First-principles data

r²SCAN gives Li5IrO4 in C2/m an electron effective mass of 4.90 m₀.
r2SCAN+U predicts that a V_Ni⁰ center in Ni₂SiO₄ in Pnma (Wyckoff 4a, (x, y, z) = (0, 0, 0), Ni-rich chemical potentials) has a net magnetic moment change Δμ of 4 μB.
HSE06 gives a F_Te center in skippenite (Bi₂TeSe₂) in R-3m a (+1/−1) thermodynamic transition level above the valence band edge of 0.91 eV and a (+1/−1) thermodynamic transition level below the conduction band edge of 0.28 eV.
r²SCAN gives Hf₂CTe in R3m a reflectivity (450 nm) of 38 %, a reflectivity (550 nm) of 41 %, a reflectivity (633 nm) of 45 % and a reflectivity (650 nm) of 45 %.